First-principles data

* monoclinic CsAlF4·2H2O (C2/c, no. 15), electrons as charge carriers: HSE06+SOC 600 K Seebeck coefficient when doped to 1e+18 carriers per cubic centimeter -494 uV/K, 600 K Seebeck coefficient when doped to 1e+19 carriers per cubic centimeter -299 uV/K, 600 K Seebeck coefficient when doped to 1e+20 carriers per cubic centimeter -124 uV/K
* triclinic Sr(AsF6)F (P-1, no. 2), p-type transport: r2SCAN+SOC 600 K Seebeck coefficient when doped to 1e+18 carriers per cubic centimeter 747 uV/K, 600 K Seebeck coefficient when doped to 1e+19 carriers per cubic centimeter 548 uV/K, 600 K Seebeck coefficient when doped to 1e+20 carriers per cubic centimeter 350 uV/K, 600 K Seebeck coefficient when doped to 1e+21 carriers per cubic centimeter 150 uV/K
* hexagonal CaPdTe (P63/mmc, no. 194), electrons as charge carriers: HSE06+SOC 600 K Seebeck coefficient when doped to 1e+18 carriers per cubic centimeter -116 uV/K, 600 K Seebeck coefficient when doped to 1e+19 carriers per cubic centimeter -164 uV/K, 600 K Seebeck coefficient when doped to 1e+20 carriers per cubic centimeter -142 uV/K, 600 K Seebeck coefficient when doped to 1e+21 carriers per cubic centimeter -147 uV/K
* orthorhombic V2O5 (Pmmn, no. 59), electrons as charge carriers: HSE06+SOC 600 K Seebeck coefficient when doped to 1e+18 carriers per cubic centimeter -735 uV/K, 600 K Seebeck coefficient when doped to 1e+19 carriers per cubic centimeter -537 uV/K, 600 K Seebeck coefficient when doped to 1e+20 carriers per cubic centimeter -340 uV/K, 600 K Seebeck coefficient when doped to 1e+21 carriers per cubic centimeter -155 uV/K
* K2Pb(OH)6 (R-3), electrons: r2SCAN+SOC 600 K Seebeck coefficient when doped to 1e+18 carriers per cubic centimeter -495 uV/K, 600 K Seebeck coefficient when doped to 1e+19 carriers per cubic centimeter -300 uV/K, 600 K Seebeck coefficient when doped to 1e+20 carriers per cubic centimeter -126 uV/K
* CrN2 (P-6m2), holes: HSE06+SOC 600 K Seebeck coefficient when doped to 1e+18 carriers per cubic centimeter 366 uV/K, 600 K Seebeck coefficient when doped to 1e+19 carriers per cubic centimeter 321 uV/K, 600 K Seebeck coefficient when doped to 1e+20 carriers per cubic centimeter 158 uV/K, 600 K Seebeck coefficient when doped to 1e+21 carriers per cubic centimeter 56 uV/K
* monoclinic ScAs3S6 (P21/m, no. 11), p-type transport: HSE06+SOC 600 K Seebeck coefficient when doped to 1e+18 carriers per cubic centimeter 627 uV/K, 600 K Seebeck coefficient when doped to 1e+19 carriers per cubic centimeter 429 uV/K, 600 K Seebeck coefficient when doped to 1e+20 carriers per cubic centimeter 230 uV/K, 600 K Seebeck coefficient when doped to 1e+21 carriers per cubic centimeter 34 uV/K
* orthorhombic ScAlN2 (Pmc21, no. 26), p-type transport: HSE06+SOC 600 K Seebeck coefficient when doped to 1e+18 carriers per cubic centimeter 718 uV/K, 600 K Seebeck coefficient when doped to 1e+19 carriers per cubic centimeter 520 uV/K, 600 K Seebeck coefficient when doped to 1e+20 carriers per cubic centimeter 327 uV/K, 600 K Seebeck coefficient when doped to 1e+21 carriers per cubic centimeter 151 uV/K
* In2AlAs3 (I-4m2), holes: HSE06+SOC 600 K Seebeck coefficient when doped to 1e+18 carriers per cubic centimeter 544 uV/K, 600 K Seebeck coefficient when doped to 1e+19 carriers per cubic centimeter 352 uV/K, 600 K Seebeck coefficient when doped to 1e+20 carriers per cubic centimeter 186 uV/K, 600 K Seebeck coefficient when doped to 1e+21 carriers per cubic centimeter 76 uV/K
* rhombohedral Ba4PtO6 (R-3c, no. 167), p-type transport: r2SCAN+SOC 600 K Seebeck coefficient when doped to 1e+18 carriers per cubic centimeter 714 uV/K, 600 K Seebeck coefficient when doped to 1e+19 carriers per cubic centimeter 516 uV/K, 600 K Seebeck coefficient when doped to 1e+20 carriers per cubic centimeter 320 uV/K, 600 K Seebeck coefficient when doped to 1e+21 carriers per cubic centimeter 135 uV/K
* tetragonal Zn2SeS (P-4m2, no. 115), electrons as charge carriers: r2SCAN+SOC 600 K Seebeck coefficient when doped to 1e+18 carriers per cubic centimeter -355 uV/K, 600 K Seebeck coefficient when doped to 1e+19 carriers per cubic centimeter -171 uV/K, 600 K Seebeck coefficient when doped to 1e+20 carriers per cubic centimeter -53 uV/K
* NaCl-type RbBr, electrons as charge carriers: r2SCAN+SOC 600 K Seebeck coefficient when doped to 1e+18 carriers per cubic centimeter -460 uV/K, 600 K Seebeck coefficient when doped to 1e+19 carriers per cubic centimeter -266 uV/K, 600 K Seebeck coefficient when doped to 1e+20 carriers per cubic centimeter -101 uV/K